Simulation summary

HgCdS2 in #160; PET-OMAD-S (machine-learned potential); bulk modulus: 59 GPa
LiBr in #194; r²SCAN; bulk modulus: 28 GPa; vs measured: LiBr (NaCl structure, Fm-3m): bulk modulus 23.8 GPa (298 K, adiabatic)
elpasolite CuKCs2F6; r²SCAN; bulk modulus: 41 GPa
face-centered cubic Pd; r²SCAN; bulk modulus: 185 GPa; vs measured: bulk modulus 181 GPa (fcc, 298 K)
Ca3GeP in #221; PW91; bulk modulus: 35 GPa
ScLuLa2O6 in #146; r²SCAN; bulk modulus: 134 GPa
InLu3B in #221; r²SCAN; bulk modulus: 70 GPa
HgMgS2 in #115, -2% equibiaxial strain in (001); GGA-PBEsol; bulk modulus: 62 GPa